{"compound": "stannite-type ZnCu2SiTe4", "system": "temperature: 600, bands: hse06, carriers: electrons, doping: 19", "method": "AMSET without the carriers' screening of phonons (r2SCAN's bands fitted to HSE06's, with spin-orbit coupling)", "relative contribution of polar optical phonons to electron scattering in the pure crystal at 600 K [%]": 81, "Fröhlich scattering rate for electrons in the pristine material at 600 K [per ps]": 26.4, "n-type Seebeck coefficient S (10¹⁹ cm⁻³, 600 K, AMSET) [μV K⁻¹]": -282}
{"compound": "Zn3Rb2SiAs4", "space_group": "C222", "method": "AMSET without the carriers' screening of phonons (r2SCAN's bands fitted to HSE06's, with spin-orbit coupling)", "relative contribution of polar optical phonons to electron scattering in the pure crystal at 600 K [%]": 92, "n-type power factor anisotropy at 600 K (AMSET, best-axis peak over worst-axis value at the same doping)": 285.7, "n-type PF_max at 600 K (AMSET, best axis) [μW/(cm K²)]": 9.7, "AMSET n-type conductivity at 600 K for n = 10¹⁹ cm⁻³ [S/cm]": 47, "electron mobility at n = 10¹⁹ cm⁻³ and 600 K (AMSET) [cm²/Vs]": 29}